1. NaBaLaWO6 (Pnnn): r²SCAN depth of the electron polaron state below the conduction band minimum 1.07 eV, energy gain on self-trapping of an excess electron 0.24 eV, EST (electron localised on a metal or metalloid) 0.24 eV
2. W3C15As2O15 (P-1): r2SCAN+rVV10 depth of the electron polaron state below the conduction band minimum 1.30 eV, energy gain on self-trapping of an excess electron 0.46 eV
3. Tb3WO6(BO3) (P6_3): r²SCAN depth of the electron polaron state below the conduction band minimum 1.38 eV, energy gain on self-trapping of an excess electron 0.55 eV
4. Mg2Nb2O7 (C2/m): r²SCAN depth of the electron polaron state below the conduction band minimum 2.00 eV, energy gain on self-trapping of an excess electron 0.75 eV